## cubic Cs$_2$AgBiCl$_6$
GGA-PBEsol results
unit cell volume (40 atoms): 1218 Å³

## PbAs in No. 12
rev-vdW-DF2 results
unit cell volume (24 atoms): 731.2 Å³

## Ti$_3$Hf$_2$C$_2$N$_3$ in No. 139
GGA-PBE results
unit cell volume: 217.8 Å³
number of atoms in the cell: 20
volume per atom: 10.89 Å³

## Sr$_5$S$_4$Se in No. 12
SevenNet-0 (machine-learned potential) results
unit cell volume (20 atoms): 571.1 Å³
volume per atom: 28.55 Å³

## CsAgBrCl$_2$ in No. 139
r2SCAN+rVV10 results
unit cell volume: 562.0 Å³
number of formula units Z: 4

## Y$_{11}$Al$_{20}$CrO$_{48}$ in No. 22
r²SCAN results
unit cell volume: 3437 Å³
number of formula units Z: 4
volume per atom: 10.74 Å³

## HfTa$_2$Os$_2$ in No. 139
r²SCAN results
unit cell volume (10 atoms): 168.2 Å³

## In$_3$GaP$_3$Sb in No. 25
DFT-LDA results
unit cell volume: 203.2 Å³
number of formula units Z: 1

## wurtzite GaN in P63mc
GGA-PBE results
unit cell volume (4 atoms): 47.00 Å³

## Cd2TeS in P-4m2
r²SCAN results
unit cell volume: 358.7 Å³
number of formula units Z: 3

## PbSnI4 in P21/m
HSE06+D3 results
unit cell volume (Z = 2): 483.7 Å³

## Hf$_2$SiAsTe$_2$ in No. 115
r2SCAN+rVV10 results
unit cell volume (Z = 1): 137.6 Å³

## MgHgTeSe in No. 8
HSE results
unit cell volume: 494.7 Å³
number of atoms in the cell: 16
volume per atom: 30.92 Å³

## Pd5Ga in Cmmm
r²SCAN results
unit cell volume (12 atoms): 176.5 Å³

## BaCdBiAs in No. 139
r2SCAN+rVV10 results
unit cell volume (Z = 4): 481.4 Å³

## Rb$_4$TeSe in No. 123
vdW-DF-cx results
unit cell volume (6 atoms): 277.9 Å³

## hexagonal LiI
r2SCAN+rVV10 results
unit cell volume: 128.4 Å³
number of atoms in the cell: 4
volume per atom: 32.10 Å³

## Ba3Bi5O12 in P1
r²SCAN results
unit cell volume: 337.8 Å³
number of formula units Z: 1
volume per atom: 16.89 Å³

## CI$_4$ in No. 121
HSE06+D3 results
unit cell volume: 407.0 Å³
number of formula units Z: 2
volume per atom: 40.70 Å³

## MoNi$_2$Zn in No. 123
r²SCAN results
unit cell volume: 48.88 Å³
number of atoms in the cell: 4
volume per atom: 12.22 Å³

## B$_2$CS in No. 122
MACE-MPA-0 (machine-learned potential) results
unit cell volume: 148.0 Å³
number of atoms in the cell: 16
volume per atom: 9.248 Å³

## BaLa$_2$In$_2$S$_7$ in No. 55
BEEF-vdW results
unit cell volume (24 atoms): 610.1 Å³

## CoSeS in No. 156
r2SCAN+rVV10 results
unit cell volume: 49.39 Å³
number of formula units Z: 1

## ScInAl$_2$O$_6$ in No. 164
r2SCAN+rVV10 results
unit cell volume: 105.4 Å³
number of atoms in the cell: 10

## YRhGe in No. 62
r²SCAN results
unit cell volume (Z = 4): 224.4 Å³

## ScNiCu in No. 63
r²SCAN results
unit cell volume: 174.2 Å³
number of atoms in the cell: 12
volume per atom: 14.52 Å³

## In$_2$TeSe in No. 160
PET-MAD-S 1.6+D3(BJ) (machine-learned potential) results
unit cell volume (hexagonal axes): 386.4 Å³
number of formula units Z: 3

## KH$_2$P in No. 11
MACE-MPA-0+D3(BJ) (machine-learned potential) results
unit cell volume: 144.1 Å³
number of formula units Z: 2
volume per atom: 18.01 Å³

## NiC$_6$ in No. 191
DFT-LDA results
unit cell volume (Z = 1): 55.47 Å³

## ZrAlInC in No. 187
PET-OMat-S (machine-learned potential) results
unit cell volume: 136.2 Å³
number of formula units Z: 2

## C15 NbCr$_2$
GGA-PBE results
unit cell volume: 335.5 Å³
number of formula units Z: 8

## BiAtCl2 in C2/m
r2SCAN+rVV10 results
unit cell volume: 573.6 Å³
number of formula units Z: 4
volume per atom: 35.85 Å³